Calculated properties

DFT-r2SCAN run on YPb₂ [Cmcm] finished: imaginary part of the interband dielectric function at 0.5 eV = 92, imaginary part of the interband dielectric function at 0.75 eV = 52, imaginary part of the interband dielectric function at 1 eV = 34, imaginary part of the interband dielectric function at 1.25 eV = 25, imaginary part of the interband dielectric function at 1.5 eV = 23, imaginary part of the interband dielectric function at 2 eV = 17
r2SCAN+rVV10 run on Rb₂Pd₃P₂ [C2] finished: imaginary part of the interband dielectric function at 3 eV = 6.0, imaginary part of the interband dielectric function at 5 eV = 4.3
DFT-r2SCAN run on LaIrAl₅ [P4/mmm] finished: imaginary part of the interband dielectric function at 0.5 eV = 28, imaginary part of the interband dielectric function at 0.75 eV = 26, imaginary part of the interband dielectric function at 1 eV = 32, imaginary part of the interband dielectric function at 1.25 eV = 24, imaginary part of the interband dielectric function at 1.5 eV = 21, imaginary part of the interband dielectric function at 2 eV = 17
DFT-r2SCAN run on MgRh2Zn3 [P21/m] finished: imaginary part of the interband dielectric function at 3 eV = 9.0, imaginary part of the interband dielectric function at 5 eV = 8.2
DFT-r2SCAN run on W2RhIr [Pmm2] finished: imaginary part of the interband dielectric function at 3 eV = 28, imaginary part of the interband dielectric function at 5 eV = 16
DFT-r2SCAN run on V₄Ru₅Cu [P4/mmm] finished: imaginary part of the interband dielectric function at 3 eV = 33, imaginary part of the interband dielectric function at 5 eV = 11
DFT-r2SCAN run on CuAu6 [P4/mmm] finished: imaginary part of the interband dielectric function at 3 eV = 7.5, imaginary part of the interband dielectric function at 5 eV = 4.8
DFT-r2SCAN run on Ti₄Ru₅Zn [P4/mmm] finished: imaginary part of the interband dielectric function at 3 eV = 30, imaginary part of the interband dielectric function at 5 eV = 13
DFT-r2SCAN run on Zr₂NbGa [P4/mmm] finished: imaginary part of the interband dielectric function at 3 eV = 18, imaginary part of the interband dielectric function at 5 eV = 7.9
DFT-r2SCAN run on BiIrS2 [R-3m] finished: imaginary part of the interband dielectric function at 3 eV = 12, imaginary part of the interband dielectric function at 5 eV = 7.1
DFT-r2SCAN run on In₄Ge [C2/m] finished: imaginary part of the interband dielectric function at 3 eV = 8.2, imaginary part of the interband dielectric function at 5 eV = 1.3
DFT-r2SCAN run on LaCuAg [C2/m] finished: imaginary part of the interband dielectric function at 3 eV = 9.8, imaginary part of the interband dielectric function at 5 eV = 5.5
DFT-r2SCAN run on Au2Zn3Sn2 [P63/mmc] finished: imaginary part of the interband dielectric function at 3 eV = 13, imaginary part of the interband dielectric function at 5 eV = 3.2
r2SCAN+rVV10 run on ordered Sn₀.₂Ge₀.₈Te [Immm] finished: imaginary part of the interband dielectric function at 3 eV = 11, imaginary part of the interband dielectric function at 5 eV = 1.6
DFT-r2SCAN run on Nb₄InSiC₂ [P6̄m2] finished: imaginary part of the interband dielectric function at 0.5 eV = 42, imaginary part of the interband dielectric function at 0.75 eV = 47, imaginary part of the interband dielectric function at 1 eV = 37, imaginary part of the interband dielectric function at 1.25 eV = 35, imaginary part of the interband dielectric function at 1.5 eV = 20, imaginary part of the interband dielectric function at 2 eV = 22
DFT-r2SCAN run on SrLa₃Ni [Pm3̄m] finished: imaginary part of the interband dielectric function at 0.5 eV = 47, imaginary part of the interband dielectric function at 0.75 eV = 38, imaginary part of the interband dielectric function at 1 eV = 37, imaginary part of the interband dielectric function at 1.25 eV = 26, imaginary part of the interband dielectric function at 1.5 eV = 19, imaginary part of the interband dielectric function at 2 eV = 13
DFT-r2SCAN run on Y₃RhIr₂In₂Ge [Amm2] finished: imaginary part of the interband dielectric function at 3 eV = 15, imaginary part of the interband dielectric function at 5 eV = 8.5
DFT-r2SCAN run on Ba₆Ag₅ [Immm] finished: imaginary part of the interband dielectric function at 3 eV = 7.7, imaginary part of the interband dielectric function at 5 eV = 3.9
DFT-r2SCAN run on Cu2ZrGe [Cmcm] finished: imaginary part of the interband dielectric function at 0.5 eV = 18, imaginary part of the interband dielectric function at 0.75 eV = 26, imaginary part of the interband dielectric function at 1 eV = 31, imaginary part of the interband dielectric function at 1.25 eV = 25, imaginary part of the interband dielectric function at 1.5 eV = 27, imaginary part of the interband dielectric function at 2 eV = 23
DFT-r2SCAN run on RuInSn₂ [Cmcm] finished: imaginary part of the interband dielectric function at 3 eV = 25, imaginary part of the interband dielectric function at 5 eV = 12
DFT-r2SCAN run on Rh2PdB2 [Cc] finished: imaginary part of the interband dielectric function at 0.5 eV = 80, imaginary part of the interband dielectric function at 0.75 eV = 35, imaginary part of the interband dielectric function at 1 eV = 25, imaginary part of the interband dielectric function at 1.25 eV = 23, imaginary part of the interband dielectric function at 1.5 eV = 22, imaginary part of the interband dielectric function at 2 eV = 14
r2SCAN+rVV10 run on LaSnSb₂ [P4/nmm] finished: imaginary part of the interband dielectric function at 0.5 eV = 58, imaginary part of the interband dielectric function at 0.75 eV = 35, imaginary part of the interband dielectric function at 1 eV = 39, imaginary part of the interband dielectric function at 1.25 eV = 31, imaginary part of the interband dielectric function at 1.5 eV = 22, imaginary part of the interband dielectric function at 2 eV = 17
DFT-r2SCAN run on Sc4Ag3Au2 [P-3m1] finished: imaginary part of the interband dielectric function at 3 eV = 9.3, imaginary part of the interband dielectric function at 5 eV = 8.3
DFT-r2SCAN run on Sm₉Sb₅O₅ [P4/n] finished: imaginary part of the interband dielectric function at 3 eV = 8.4, imaginary part of the interband dielectric function at 5 eV = 8.2
DFT-r2SCAN run on Y₂ScIr₂ [P4/mbm] finished: imaginary part of the interband dielectric function at 0.5 eV = 43, imaginary part of the interband dielectric function at 0.75 eV = 56, imaginary part of the interband dielectric function at 1 eV = 41, imaginary part of the interband dielectric function at 1.25 eV = 33, imaginary part of the interband dielectric function at 1.5 eV = 32, imaginary part of the interband dielectric function at 2 eV = 21
DFT-r2SCAN run on MgInSn₄ [P2₁/c] finished: imaginary part of the interband dielectric function at 0.5 eV = 210, imaginary part of the interband dielectric function at 0.75 eV = 105, imaginary part of the interband dielectric function at 1 eV = 73, imaginary part of the interband dielectric function at 1.25 eV = 57, imaginary part of the interband dielectric function at 1.5 eV = 41, imaginary part of the interband dielectric function at 2 eV = 23
DFT-r2SCAN run on MgPd₄PtSb [P4/mmm] finished: imaginary part of the interband dielectric function at 0.5 eV = 41, imaginary part of the interband dielectric function at 0.75 eV = 26, imaginary part of the interband dielectric function at 1 eV = 28, imaginary part of the interband dielectric function at 1.25 eV = 48, imaginary part of the interband dielectric function at 1.5 eV = 34, imaginary part of the interband dielectric function at 2 eV = 23
DFT-r2SCAN run on HfZrRu [I4mm] finished: imaginary part of the interband dielectric function at 3 eV = 21, imaginary part of the interband dielectric function at 5 eV = 9.2
DFT-r2SCAN run on ZrPd₄Al₃ [R3̄m] finished: imaginary part of the interband dielectric function at 0.5 eV = 104, imaginary part of the interband dielectric function at 0.75 eV = 41, imaginary part of the interband dielectric function at 1 eV = 29, imaginary part of the interband dielectric function at 1.25 eV = 23, imaginary part of the interband dielectric function at 1.5 eV = 12, imaginary part of the interband dielectric function at 2 eV = 9.5
DFT-r2SCAN run on ZrMnGa [Imma] finished: imaginary part of the interband dielectric function at 3 eV = 13, imaginary part of the interband dielectric function at 5 eV = 9.6
r2SCAN+rVV10 run on La₄PtPS₂ [P2/m] finished: imaginary part of the interband dielectric function at 0.5 eV = 38, imaginary part of the interband dielectric function at 0.75 eV = 23, imaginary part of the interband dielectric function at 1 eV = 14, imaginary part of the interband dielectric function at 1.25 eV = 9.1, imaginary part of the interband dielectric function at 1.5 eV = 7.6, imaginary part of the interband dielectric function at 2 eV = 3.1
DFT-r2SCAN run on YbGaGe [P6₃/mmc] finished: imaginary part of the interband dielectric function at 3 eV = 17, imaginary part of the interband dielectric function at 5 eV = 8.8